| formula | symmetry | system | functional | remark | result |
|---|---|---|---|---|---|
| Ta$_{2}$MgS$_{4}$ | Imm2 | - | r²SCAN | signs depend on the cell's orientation | piezoelectric modulus d$_{15}$ -1.1 pC/N; piezoelectric modulus d$_{24}$ -9.0 pC/N; piezoelectric modulus d$_{31}$ -1.2 pC/N; piezoelectric modulus d$_{32}$ -0.3 pC/N; piezoelectric modulus d$_{33}$ 0.7 pC/N |
| RuMgLaBaO$_{6}$ | I$\bar{4}$ | - | HSE | - | theoretical band gap 2.48 eV |
| SnHg$_{2}$Sc(110) surface | P4/mmm | - | r2SCAN+rVV10 | - | workfunction 4.20 eV |
| AgZn2AlTe4 | I-42m | Mn on Zn's site, in the growth that favours it most | r2SCAN+rVV10 with HSE06 band edges | - | defect formation energy ΔH$_{D}$,q (q = -1, E$_{F}$ = E$_{V}$) 2.40 eV |
| C20H25NO5 | P1 | - | r2SCAN+rVV10 shifted to the HSE06 gap | - | refractive index extrapolated to infinite wavelength 1.68; ion-clamped dielectric constant 2.82; RI at 589 nm 1.71; long-wavelength birefringence 0.149; optical anisotropy Δn (589 nm) 0.170; Abbe no. 35 |
| GaIr$_{2}$Ba$_{2}$ | C2/c | - | r²SCAN | - | 450 nm reflectance 45 %; 550 nm reflectance 48 %; 633 nm reflectance 48 %; 650 nm reflectance 48 % |
| SnSi$_{3}$ | Imm2 | under uniaxial strain of +0.8% in the [001] direction | GGA-PBEsol | - | lowest q = 0 optical phonon frequency ν$_{opt}$ (minus sign if imaginary) 42.12 cm⁻¹ |
| NiAl(110) on Zr-ended Zr2SnC(0001) (211 MAX structure) | - | - | r2SCAN+rVV10 | - | W$_{sep}$ 3.81 J m⁻²; work of adhesion (capped at twice the metal surface energy) 3.81 J m⁻²; contact angle (CA) 25 degrees; film–substrate separation 2.40 Å |